HSE06 with spin–orbit coupling predicts that the GaAs1−xPx (x = 0.5625)/Al0.8125Ga0.1875As0.375P0.625 interface, (001) orientation, at the in-plane lattice constant of GaAs has a conduction band offset of Al0.8125Ga0.1875As0.375P0.625 with respect to GaAs0.4375P0.5625 of -0.333 eV, a valence band offset of GaAs0.4375P0.5625 with respect to Al0.8125Ga0.1875As0.375P0.625 of 0.499 eV, a theoretical band gap E_g of GaAs0.4375P0.5625 of 1.711 eV and a theoretical band gap E_g of Al0.8125Ga0.1875As0.375P0.625 of 1.876 eV.

HSE06 with spin–orbit coupling predicts that the MgSe/Zn0.625Mg0.375Se0.8125Te0.1875 interface, (001) orientation, at the in-plane lattice constant of InP has a conduction band offset of Zn0.625Mg0.375Se0.8125Te0.1875 with respect to MgSe of -0.333 eV, a valence band offset of MgSe with respect to Zn0.625Mg0.375Se0.8125Te0.1875 of -0.878 eV, a theoretical band gap E_g of MgSe of 3.524 eV and a theoretical band gap E_g of Zn0.625Mg0.375Se0.8125Te0.1875 of 2.312 eV.

HSE06 with spin–orbit coupling predicts that the ZnTe/Cd0.75Mg0.25S0.5625Se0.4375 interface, (001) orientation, at the in-plane lattice constant of Cd0.75Mg0.25S0.5625Se0.4375 has a conduction band offset of Cd0.75Mg0.25S0.5625Se0.4375 with respect to ZnTe of -1.25 eV, a valence band offset of ZnTe with respect to Cd0.75Mg0.25S0.5625Se0.4375 of 1.42 eV, a theoretical band gap E_g of ZnTe of 2.02 eV and a theoretical band gap E_g of Cd0.75Mg0.25S0.5625Se0.4375 of 2.19 eV.

HSE06 with spin–orbit coupling gives Al0.5Ga0.5N/Al0.625Ga0.375N on Al0.9375Ga0.0625N(0001) a conduction band offset of Al0.625Ga0.375N with respect to Al0.5Ga0.5N of 0.180 eV, a theoretical band gap E_g of Al0.5Ga0.5N of 4.360 eV and a theoretical band gap E_g of Al0.625Ga0.375N of 4.683 eV.

HSE06 with spin–orbit coupling predicts that the GaAs/Al0.9375Ga0.0625As0.75P0.25 interface, (001) orientation, at the in-plane lattice constant of GaAs has a conduction band offset of Al0.9375Ga0.0625As0.75P0.25 with respect to GaAs of 0.002 eV, a valence band offset of GaAs with respect to Al0.9375Ga0.0625As0.75P0.25 of 0.630 eV, a theoretical band gap E_g of GaAs of 1.304 eV and a theoretical band gap E_g of Al0.9375Ga0.0625As0.75P0.25 of 1.936 eV.

a dielectric-dependent hybrid with spin–orbit coupling gives β-Al0.5Ga1.5O3/β-Al1.25Ga0.75O3 on β-Ga2O3(010) a conduction band offset of β-Al1.25Ga0.75O3 with respect to β-Al0.5Ga1.5O3 of 0.795 eV, a theoretical band gap E_g of β-Al0.5Ga1.5O3 of 5.44 eV and a theoretical band gap E_g of β-Al1.25Ga0.75O3 of 6.37 eV.

HSE06 with spin–orbit coupling predicts that the InAs1−xPx (x = 0.6875)/InP interface, (001) orientation, at the in-plane lattice constant of InP has a conduction band offset of InP with respect to InAs0.3125P0.6875 of 0.148 eV, a valence band offset of InAs0.3125P0.6875 with respect to InP of 0.216 eV, a theoretical band gap E_g of InAs0.3125P0.6875 of 1.02 eV and a theoretical band gap E_g of InP of 1.38 eV.

a dielectric-dependent hybrid with spin–orbit coupling gives the CaZrO3/CaxPb1−xSnO3 (x = 0.5) interface, (001) orientation, at the in-plane lattice constant of Ca0.5Pb0.5SnO3 (remark: this method failed a lab check: barrier for electrons) a conduction band offset of Ca0.5Pb0.5SnO3 with respect to CaZrO3 of -1.66 eV.